| formula | space group | system | theory | remark | result |
|---|---|---|---|---|---|
| FrRbTiCl6 | F-43m | - | r2SCAN+D3(BJ)-ATM | doubtful | reciprocal of the direction-averaged inverse hole effective mass 1.967 m0 |
| LiSc2Os | Fm-3m | - | r2SCAN, from the Fermi surface | - | ⟨ωp⟩ 4.36 eV |
| MgRuGa | I4mm | - | SevenNet-0 (machine-learned potential) | - | lowest zone-centre optic mode frequency (negative when imaginary) 157.5 1/cm |
| LiY2MoO6 | P21/c | - | r2SCAN+U | - | effective mass of electrons 2.40 m0 |
| AgZnGaTe3 | Cm | (010) surface plane, 4.3-Å-thick slab | HSE06 | - | surface ionization potential 5.69 eV |
| BaAlGeF | P4/nmm | - | HSE06 + spin-orbit coupling | - | undoped Seebeck coefficient at 300 K in the density-of-states scattering model -22 uV/K; undoped Seebeck coefficient at 600 K in the density-of-states scattering model -41 uV/K; undoped Seebeck coefficient at 900 K in the density-of-states scattering model -46 uV/K |
| In4Al3Sb2As5 | R3m | - | PBEsol | - | V/N 27.7 A^3/atom |
| MgCoGa | Pmmm | - | r2SCAN | - | wavelength at the reflectance minimum 400 nm; reflectance R(λ_dip) 41 % |
| TaIrGe | P-62m | - | optPBE-vdW | - | density of states N(E) averaged over approximately EF ± 0.2 eV 0.795 states/eV per atom |
| Ba2Pd5Zn12 | R-3m | - | r2SCAN | - | electric field gradient Vzz at Ba 6.81 ×10²¹ V/m²; EFG asymmetry (Ba) 0.00; magnitude of CQ(Ba) 38.9 MHz; highest NQR transition frequency for Ba 19.4 MHz |
| BiGaO4 | Cmmm | - | r2SCAN | - | average sound velocity vm 3.45 km/s; max. P-wave velocity VP over all directions 7.34 km/s; lowest elastic wave velocity along any direction 2.14 km/s; longitudinal acoustic impedance of the polycrystalline aggregate 48.4 MRayl; minimum lattice thermal conductivity at 300 K (Cahill model) 1.13 W m-1 K-1 |
| C6H6N2O2Te | P-1 | 2 GPa | r2SCAN+D4+SOC | doubtful | effective mass of electrons 2.44 m0 |
| Th2TiN3 | Immm | (110) surface | r2SCAN | - | E_vac − EF 2.99 eV |
| Sc3Ge | P42/n | - | r2SCAN | - | net magnetization 0.20 T; spin polarization P at the Fermi energy -1 % |
| sulvanite-type Cu3TaTe4 | - | Fe-on-Ta substitution, under the most favorable growth conditions for the defect | r2SCAN+rVV10 with HSE06 band edges | - | formation energy for EF in the middle of the band gap 0.35 eV |
| AsP2O7 | P1 | - | r2SCAN | - | elastic tensor component C24 -9.2 GPa; elastic tensor component C25 -8.9 GPa; elastic tensor component C26 5.8 GPa; elastic tensor component C34 -10.7 GPa; elastic tensor component C35 -5.1 GPa; elastic tensor component C36 16.7 GPa |
| VPd5Zn | P4/mmm | - | r2SCAN | - | shear modulus of elasticity 62.6 GPa; modulus of elasticity in tension 165 GPa; Poisson ratio (ν) 0.32; ρ_calc 10.1 g/cm^3; bulk modulus 151 GPa; elastic anisotropy index Aᵁ 1.3 |
| K3GeSe3 | C2/m | - | r2SCAN+rVV10 | - | V/N 30.8 A^3/atom |
| C15 YCo2 | - | (331) surface plane | r2SCAN | - | E_vac − EF 3.17 eV |
| Sc3RuRh2Ga3 | P-62m | - | r2SCAN | - | V/N 16.5 A^3/atom |
| CaPdZn2Ge | Imm2 | - | r2SCAN | - | shear modulus of elasticity 22.3 GPa; modulus of elasticity in tension 61.1 GPa; Poisson ratio (ν) 0.37; ρ_calc 6.26 g/cm^3; bulk modulus 76.3 GPa; elastic anisotropy index Aᵁ 0.68 |
| AgAuTeS3 | P21/m | evaluated at temperature T = 300 K | r2SCAN | - | median group speed of heat-carrying modes in the direction of best heat conduction 1.4 km/s; median lifetime of heat-carrying phonons along the direction of highest thermal conductivity 32 ps |
| YCuSi | P63/mmc | - | r2SCAN | - | wavelength at the reflectance minimum 460 nm; reflectance R(λ_dip) 29 % |
| La5AgAl2 | I4/mcm | - | r2SCAN | - | hull distance 65 meV/atom; cohesive energy (E_coh) 3.96 eV/atom; ρ_calc 5.68 g/cm^3 |